Formula; Space group; Theory; Remark; Mixing energy relative to CaSe and CaTe in the Fm-3m structure [meV/atom]
tetragonal ordered CaTe0.5Se0.5; P4/mmm; PBE0; doubtful: it includes the strain energy of another functional's geometry; 46.69